Compound, Symmetry, Theory, Result
HfSi5C6, "P3m1, No. 156", PBEsol, cell volume (12 atoms) 133.8 Å³
AuInBi, "P6_3mc, No. 186", PBEsol, unit cell volume 156.0 Å³; number of formula units Z 2
CuGaSeS, "Cc, No. 9", r2SCAN, volume of the unit cell 322.1 Å³; number of atoms in the cell 16
MoAl5, P321, PBEsol, cell volume V (Z = 10) 909.9 Å³